DFT results

* Sr$_2$Ag$_3$In$_6$ (No. 189), (10-10) surface plane, film thickness 21.9 Å: HSE06 theoretical band-gap energy 0.00 eV
* rhombohedral NaLa6OsI12 (#148): r²SCAN+rVV10 B/G 1.71, speed of longitudinal sound waves 2.44 km/s, transverse sound velocity 1.40 km/s, mean sound speed 1.56 km/s, T$_D$ 134 K, minimum phonon thermal conductivity 0.24 W m⁻¹ K⁻¹
* La2Fe2O3S2 (I4/mmm), no spin: AM05 electronic density of states near the Fermi level (within about 0.2 eV) 1.080 states/eV per atom
* MnZnCr3AlSe8 (R3m): r2SCAN net magnetic moment μ 1.00 μ_B/atom
* amorphous zinc indium tin oxide (In/(Zn+In+Sn) = 0.38, Sn/(Zn+In+Sn) = 0.14): r²SCAN with HSE06's shift (remark: a learned potential made the glass) index of refraction (n) for 633 nm light 2.124
* La$_5$BiSe$_4$ (No. 71): r²SCAN+rVV10 CIE 1976 lightness 55, CIELAB red-green coordinate a* -4, b* coordinate in CIELAB colour space 1, C* 5
* MnFe$_8$ (No. 139), (100) surface plane: r2SCAN surface energy γ 2.26 J/m²
* ordered Cu$_3$Ga$_{0.5}$Al$_{0.5}$ (No. 25): r2SCAN unscreened Drude plasma frequency ħω_p 8.14 eV, unscreened plasma energy (minimum over polarisation directions) 7.40 eV, −ε′/ε″ (633 nm) 2.8, α$_s$ (opaque sample) 22 %, visible light transmittance of a 10 nm film 52 %, ⟨ε$_2$^inter⟩ (800–2500 nm) 22
* Zn2TeSe (R3m), holes: HSE06 + spin-orbit coupling maximum S²σ/τ at 300 K 3.4 ×10¹⁰ W/(m K² s), maximum S²σ/τ at 600 K 10 ×10¹⁰ W/(m K² s), maximum S²σ/τ at 900 K 19 ×10¹⁰ W/(m K² s)
* skutterudite-type nickel triphosphide: the RPA on formation and cohesion (on r²SCAN's orbitals) RPA atomization energy per atom 3.84 eV atom⁻¹, energy of formation from the elements within the RPA -0.27 eV atom⁻¹; vs expt.: formation enthalpy = -157.8 kJ/mol (298 K, relative to white phosphorus)
* (H3O)2ZrF6 (C2/c), holes: r²SCAN + spin-orbit coupling (remark: The holes are so heavy that they may hop rather than move in bands, which the calculation assumes) Seebeck coefficient S at T = 900 K and doping concentration 1e+18 cm⁻³ 886 μV/K, Seebeck coefficient S at T = 900 K and doping concentration 1e+19 cm⁻³ 687 μV/K, Seebeck coefficient S at T = 900 K and doping concentration 1e+20 cm⁻³ 489 μV/K, Seebeck coefficient S at T = 900 K and doping concentration 1e+21 cm⁻³ 288 μV/K
* Li3Mn2ScSe6 (C2/m): r2SCAN minimum Mn–Se interatomic distance 2.60 angstrom, minimum Li–Se interatomic distance 2.68 angstrom, minimum Sc–Se interatomic distance 2.69 angstrom